Calculations on AlAu<sub>2</sub>Mg (space group P6<sub>3</sub>/mmc) with HSE06 hybrid DFT yield a unit cell volume (Z = 2) of 143.7 Å³. Calculations on CuDyOTe (space group P4/nmm) with r2SCAN meta-GGA yield a unit cell volume of 148.0 Å³ and a number of atoms in the cell of 8. Calculations on Sc<sub>8</sub>LiK<sub>7</sub>Cl<sub>16</sub>F<sub>16</sub> (space group Fmm2) with r2SCAN meta-GGA yield a unit cell volume of 4216 Å³ and a number of formula units Z of 4. Calculations on Al<sub>2</sub>Ti (space group Cmcm) with DFT (PBEsol) yield a unit cell volume of 190.0 Å³, a number of atoms in the cell of 12 and a volume per atom of 15.84 Å³. Calculations on CaPbO2S (space group P4mm) with SevenNet-l3i5 (machine-learned potential) yield a unit cell volume (Z = 1) of 95.72 Å³. Calculations on wurtzite GaSb (space group P6<sub>3</sub>mc) with r2SCAN meta-GGA yield a unit cell volume (Z = 2) of 115.4 Å³. With CHGNet 0.3.0 (machine-learned potential), we obtain for IrTaBa<sub>2</sub>O<sub>6</sub> (space group P4/mmm) a unit cell volume (Z = 1) of 140.6 Å³. With r2SCAN meta-GGA, we obtain for SiB<sub>2</sub>O<sub>5</sub> (space group C2) a unit cell volume (16 atoms) of 227.0 Å³. With r2SCAN meta-GGA, we obtain for K (space group Fm-3m) a unit cell volume (4 atoms) of 305.1 Å³ and a volume per atom of 76.28 Å³. Calculations on GaSH (space group Amm2) with SevenNet-0+D3(BJ) (machine-learned potential) (remark: doubtful: it relaxed to a cell whose proportions differ from the given one's by over 8%) yield a unit cell volume (6 atoms) of 106.5 Å³ and a volume per atom of 17.76 Å³. Calculations on ordered MnSe<sub>0.125</sub>Te<sub>0.875</sub> (space group P3m1) with HSE06 hybrid DFT (remark: not the ground state) yield a unit cell volume (16 atoms) of 514.8 Å³ and a volume per atom of 32.18 Å³. Calculations on HfNiYN<sub>3</sub> (space group Cmcm) with r2SCAN meta-GGA yield a unit cell volume (Z = 4) of 279.8 Å³ and a volume per atom of 11.66 Å³.